Simulation summary

| compound | symmetry | system | functional | remark | result |
|---|---|---|---|---|---|
| MgZr$_3$Tc$_8$ | P3m1, #156 | - | a learned potential, on a structure that the potential relaxed and DFT didn't | - | volume by a learned potential, on a structure that it relaxed and DFT didn't 16.67 Å³ per atom; formation energy by a learned potential, on a structure that it relaxed and DFT didn't -0.203 eV per atom; energy above rivals by a learned potential, on a structure that it relaxed and DFT didn't 38 meV per atom |
| Ru$_2$VO$_7$ | P$\bar{1}$, #2 | - | r2SCAN+rVV10 | - | largest atomic moment 1.09 μB; magnetisation 0.00 T; size of the spin polarisation at Fermi level 68 % |
| Ta$_2$VIr$_3$Ge$_3$ | Imm2, #44 | - | r²SCAN | - | density 12.86 g/cm³; energy above competing phases 8 meV/atom; cohesive energy 6.60 eV/atom |
| lead(II) sulfide | P6$_3$/mmc, #194 | - | r2SCAN+rVV10 | - | nearest neighbours (Pb–S) 2.99 Å |
| YPt$_2$Al$_3$ | P6/mmm, #191 | - | PBEsol | - | lowest optical phonon at the zone centre (negative if imaginary) 98.44 cm⁻¹ |
| Al$_2$BiAs | I$\bar{4}$2d, #122 | - | HSE06 + spin-orbit coupling | - | undoped conductivity over relaxation time (a, 600 K) 7.7e-05 ×10¹⁸ per Ω m s; undoped conductivity over relaxation time (a, 900 K) 0.0061 ×10¹⁸ per Ω m s; undoped conductivity over relaxation time (c, 600 K) 7e-05 ×10¹⁸ per Ω m s; undoped conductivity over relaxation time (c, 900 K) 0.0050 ×10¹⁸ per Ω m s |
| LaMg$_2$VN$_4$ | Pmn2$_1$, #31 | at 600 K | r²SCAN | - | lattice thermal conductivity within one 100 nm grain (a) 3.5 W/(m K); lattice thermal conductivity within one 100 nm grain (b) 1.9 W/(m K); lattice thermal conductivity within one 100 nm grain (c) 2.8 W/(m K) |
| potassium plumbite | P$\bar{1}$, #2 | - | r²SCAN | - | energy above hull 0.0 meV/atom; cohesive energy 3.45 eV/atom; density 4.69 g/cm³; formation energy with spin-orbit coupling -1.380 eV/atom |
| niobium ditelluride (20$\bar{1}$)/silicon carbide (110) (F$\bar{4}$3m) junction | - | - | r2SCAN+rVV10 | this method failed a lab check: work of separation | work of separation 0.56 J/m² |
| YTlSSe | P6$_3$mc, #186 | - | r2SCAN+SOC | doubtful: it includes the strain energy of another functional's geometry | formation energy -1.6 eV/atom |
| Sc(OH)2Cl | P21/m | - | r2SCAN+rVV10 | - | electrons per atom (filled shells, Cl 3p) 5.5; band centre from the valence band top (filled shells, Cl 3p) -1.55 eV |
| ScRh4CuGa2 | P4/mmm | - | r²SCAN | - | electrons per atom (filled shells, Sc 3d) 1.8; band centre from the Fermi level (filled shells, Sc 3d) -2.74 eV; electrons per atom (filled shells, Rh 4d) 8.4; band centre from the Fermi level (filled shells, Rh 4d) -2.45 eV; electrons per atom (filled shells, Cu 3d) 9.7; band centre from the Fermi level (filled shells, Cu 3d) -2.42 eV |
| Ca$_3$Pd$_8$Bi | R3m, #160 | - | r²SCAN | - | interband ε2 (3 eV) 12; interband ε2 (5 eV) 6.0 |
| PdGa on GaAs(110) | - | - | r²SCAN | - | interface energy 1.17 J/m² |
| Pt3Ge | Pm-3m | on the lattice of Ni3Ge | PET-OMat-S (machine-learned potential) | - | lowest optical phonon at the zone centre (negative if imaginary) 174.2 cm⁻¹ |
| BaSr$_4$Ca$_8$ | C2/m, #12 | (110) surface plane, 15.5 Å film | HISS | doubtful: it includes the strain energy of another functional's geometry | surface energy 0.5 J/m2 |
| rhombohedral Cl6Li2RbY | R-3 | at 2 GPa | MACE-MPA-0+D3(BJ) (machine-learned potential) | - | volume 26 Å³/atom |
| copper bismuthate | I4/mmm, #139 | - | r2SCAN+U | - | quadrupole coupling size (Cu) 26.7 MHz; highest NQR line (Cu) 13.4 MHz |
| carbon disulphide | P4$_2$/mnm, #136 | at 1 GPa | LDA | - | lowest optical phonon at the zone centre (negative if imaginary) 72.92 cm⁻¹ |
| Ca$_3$Ag$_2$Ga$_7$ | R$\bar{3}$m, #166 | - | r²SCAN | - | calculated band gap 0.0 eV |
| CdZn$_3$W$_4$O$_{16}$ | P2, #3 | - | PBEsol | - | lowest optical phonon at the zone centre (negative if imaginary) 69.17 cm⁻¹; mean electronic relative permittivity 5.327; long-wavelength refractive index (mean over directions) 2.308 |
| a-Hf$_{18.18}$Si$_{18.18}$N$_{18.18}$O$_{45.45}$ (at.%) | - | F at the N position, mean over sites | HSE06 | this method failed its lab check in oxides; a learned potential made the glass | transition level above valence band (+2/0) 2.72 eV; transition level below conduction band (+2/0) 1.66 eV; transition level above valence band (+1/-1) 3.22 eV; transition level below conduction band (+1/-1) 1.16 eV |
| Fe$_7$Ge$_3$ | C2/m, #12 | - | r²SCAN | - | formation energy 0.0 eV/atom |
| Ba$_3$Ir$_4$Zn$_4$ | I$\bar{4}$3m, #217 | - | r²SCAN | - | electrons per atom (filled shells, Ba 5p) 6.0; band centre from the Fermi level (filled shells, Ba 5p) -13.40 eV; electrons per atom (filled shells, Ir 5d) 8.5; band centre from the Fermi level (filled shells, Ir 5d) -2.06 eV; electrons per atom (filled shells, Zn 3d) 10; band centre from the Fermi level (filled shells, Zn 3d) -6.91 eV |